First-principles data

[SCAN] CoAg2Cu3Sn6 [No. 156]: density of states N(E) averaged over approximately E_F ± 0.4 eV = 0.406 states/eV per atom
[optB88-vdW] Ti2CuAl [No. 47], under biaxial strain of +1.5% in the (001) plane: V/N = 15.5 Å³/atom
[the study of a defect (r2SCAN+rVV10, against HSE06's band edges)] Ag2CdSiSe3S [No. 8], Co(i): defect formation enthalpy at mid-gap E_F under the growth conditions most favourable to the defect = 2.04 eV, interstitial E_f at E_F = E_g/2 (elemental chemical potential) = 1.76 eV
[DFT-r2SCAN] BaPtGe [No. 198]: room-temperature resistivity = 36.0 μΩ cm
[r2SCAN+rVV10] tetragonal bismuth oxybromide [No. 129]: average net Bader charge per Bi atom = 1.87 e, average net Bader charge per O atom = -1.24 e, average net Bader charge per Br atom = -0.63 e
[r2SCAN+SOC] VRuRhGe [No. 119]: orbital magnetic moment of vanadium with spins along c = 0.007 μB, orbital magnetic moment of ruthenium with spins along c = 0.001 μB, orbital magnetic moment of rhodium with spins along c = -0.001 μB, V orbital magnetic moment (spin quantization axis along a) = 0.000 μB, Ru orbital magnetic moment (spin quantization axis along a) = 0.003 μB, Rh orbital magnetic moment (spin quantization axis along a) = -0.003 μB
[SevenNet-0 (machine-learned potential)] Fe3N2 [No. 167]: wavenumber of the lowest-lying optical phonon at the Brillouin zone centre (negative if imaginary) = 58.57 cm^-1
[r2SCAN with HSE06 band edges] Cu3Hf gate on amorphous HfO2 (remark: a learned potential made the glass; doubtful): p-SBH = 4.12 eV
[GFN1-xTB (tight binding)] Pt8Pd [No. 139]: V/N = 17.1 Å³/atom
[PET-OMAD-S (machine-learned potential)] B2 LaZn (remark: without LO-TO splitting): highest optical phonon frequency at Γ = 120 cm^-1
[r2SCAN+rVV10] AgSb2 [No. 164]: real dielectric function ε_1(633 nm) = -22, imaginary permittivity ε″ at 633 nm = 48
[r2SCAN+rVV10] amorphous Hf56Zr20La19Y5 oxide (remark: a learned potential made the glass): site-averaged Hf Born charge = 4.92 e, site-averaged La Born charge = 4.29 e, site-averaged O Born charge = -2.54 e, site-averaged Y Born charge = 3.93 e, site-averaged Zr Born charge = 5.03 e